First-principles data

1. Ni5Co [P-6m2]: r2SCAN lowest zone-center optical phonon frequency (negative if imaginary) 69.17 cm^-1
2. Ga4AuIr3La2 [P-4m2]: r2SCAN perceptual lightness L* 77, color coordinate a* -1, b* (CIELAB color) -1, metric chroma C*_ab 2
3. RuCaO4 [Pbcn]: r2SCAN ΔE_f -1.82 eV per atom
4. Pb3Na6P4S16 [R3m]: r²SCAN shifted to the HSE06 gap refractive index extrapolated to infinite wavelength 2.30, electronic contribution to the dielectric constant 5.28, n(589 nm) 2.42, long-wavelength refractive-index anisotropy 0.056, birefringence at 589 nm 0.071, V_d 14